DFT results

1. La4AgTe3 [Pm-3m]: DFT (r2SCAN) atomic volume 34 A^3/atom
2. Fe<sub>5</sub>Ir [Cmmm]: DFT (r2SCAN) atomic volume 12 A^3/atom
3. Cu<sub>2</sub>Al<sub>3</sub> [P6<sub>3</sub>/mmc]: DFT (r2SCAN) atomic volume 16 A^3/atom
4. In<sub>2</sub>PN [Pmc2<sub>1</sub>]: DFT (PBEsol) atomic volume 20 A^3/atom
5. LaFeGe2O7 [P21/c]: r²SCAN+U atomic volume 13 A^3/atom
6. ZnIn<sub>2</sub>Ga<sub>6</sub> [P2/m]: DFT (r2SCAN) atomic volume 20 A^3/atom
7. Y<sub>4</sub>AuAsTe<sub>2</sub> [P2/m]: r²SCAN+rVV10 atomic volume 27 A^3/atom
8. Ti2Nb [P6/mmm]: DFT (r2SCAN) atomic volume 18 A^3/atom